## R-3c Al2O3(01-12) on Im-3m Mo(100)
r2SCAN+rVV10 results
remark: this method missed its lab check
static dielectric constant ε_⊥ of the film perpendicular to its plane: 9.90